According to r2SCAN+rVV10, AuBiSb (C2, No. 5) has a width of the hyperbolic region of 0.02 eV and a mean imaginary dielectric constant ε₂ due to interband transitions at wavelengths of 800 to 2500 nm of 34.

At the r2SCAN+rVV10 level, TiTe (P4/nmm) shows a second-order elastic constant C11 of 158 GPa, a second-order elastic constant C12 of 46.7 GPa, a second-order elastic constant C13 of 19.5 GPa, a second-order elastic constant C33 of 46.9 GPa, a second-order elastic constant C44 of 20.8 GPa and a second-order elastic constant C66 of 78.3 GPa.

At the r2SCAN+rVV10 level, bismuth diselenide (C2/m, No. 12) shows an electron band mass of 0.19 m_e.

According to r2SCAN, a defect pair of an O vacancy and substitutional Si on the Ge site in hexagonal germanium dioxide (remark: Si_Ge–v_O(+2) may not be converged) has a metastable (1+/2+) defect level above the top of the valence band of 2.28 eV.

At the r2SCAN+rVV10 level, Ge3As2P (C2/m, No. 12) shows a shortest Ge–P distance of 2.37 Å and a shortest Ge–As distance of 2.44 Å.

According to r2SCAN, BaCl2·H2O (Pnma) has a D_calc of 3.32 g/cc. When BaCl2·H2O (Pnma) is measured, the density is 3.28 g/cm³ (orthorhombic).

According to r2SCAN, iron platinum (I41/amd, No. 141) has an intraband plasma frequency of 5.79 eV, a v_F,rms of 4.85 ×10⁵ m/s, a resistivity–mean free path product (ρλ) of 10.0 ×10⁻¹⁶ Ω m², a minimum plasma energy ħω_p of 5.68 eV, a maximum plasma frequency of 5.99 eV and a resistivity–mean free path product along the best axis of 8.86 ×10⁻¹⁶ Ω m².

At the HSE06 level, ScSeS (P-1, No. 2) shows a computed minimum direct band gap of 1.86 eV.

At the r2SCAN level, SrAu5 (P6/mmm, No. 191) shows a Fermi-surface rms of the electron group velocity of 0.97 ×10⁶ m/s, an electron–phonon coupling-weighted log-average phonon energy ħω_log of 6.0 meV, a root-mean-square phonon energy ħω_2 weighted by electron–phonon coupling of 7.5 meV, a λ⟨ω²⟩ of 28 meV², a phonon energy ħω where cumulative λ(ω) reaches λ/2 of 5.5 meV and a ħω_max of 23 meV.

According to M06-SX, CaLaSe2 (P4/mmm, No. 123) has a density of electronic states g(E) within roughly 0.2 eV on either side of the Fermi level of 0.230 states/eV per atom and an avg. Fermi velocity v_F of 10.72 10⁵ m/s.

According to r2SCAN, ZrCr2CP (Cmcm) has a R(450 nm) of 50 %, a R(550 nm) of 53 %, a R(633 nm) of 55 % and a R(650 nm) of 55 %.

According to r2SCAN, Ca2Mn2O2SeS (Cm, No. 8) has a S 3p orbital occupancy per atom of 5.3 and a barycentre of the filled part of the S 3p band referenced to the valence band edge E_v of -2.79 eV.

According to r2SCAN, the 193Ir nuclear gamma resonance (NGR) spectrum of Y3IrPd2 (Cmmm, No. 65) has an Ir isomer shift relative to Ir metal of 1.97 mm/s.

At the r2SCAN level, the (118) surface of Hf3Al7Si2 (I-4m2, No. 119) shows an E_surf of 1.63 J m⁻².

At the PBE0 level, a defect pair of substitutional Zr on the Hf site and substitutional F on the O site in hafnium oxide (Pca21, No. 29) (remark: some electrons of F_O–Zr_Hf(-3) may be the host's own) shows a (3-/0) defect level above the top of the valence band of 5.77 eV.

At the r2SCAN level, Sc2Mg2CuAuZn2 (P-4m2) shows an average volume of scandium atoms by Bader partitioning of 11.6 Å³, an average volume of magnesium atoms by Bader partitioning of 6.0 Å³, an average volume of copper atoms by Bader partitioning of 24.9 Å³, an average volume of gold atoms by Bader partitioning of 31.2 Å³ and an average volume of zinc atoms by Bader partitioning of 23.5 Å³.